{"compound": "ZnSnSbP", "space_group": "Cc, No. 9", "system": "pair: P Sb", "method": "a learned potential, in random cells that it relaxed and DFT didn't", "E_ord (MLIP energies, cells relaxed with the MLIP and not DFT) [meV atom⁻¹]": 17}